Calculated properties

HSE06+D3 predicts that Ba3PbO4 (Amm2) has a unit cell volume of 323.9 Å³ and a number of atoms in the cell of 16. mBEEF gives cubic intermetallic TiTaNbIr (F-43m) a unit cell volume (Z = 4) of 251.5 Å³. r2SCAN+rVV10 gives ZrNbMoO6(AsO4) (P42) a conventional cell volume of 369.6 Å³, a number of atoms in the cell of 28 and a volume per atom of 13.20 Å³. r²SCAN gives tetragonal Ti2Rh4Ni2B (titanium rhodium nickel boride) (I4/mmm) a unit cell volume of 226.9 Å³, a number of formula units Z of 2 and a volume per atom of 12.61 Å³.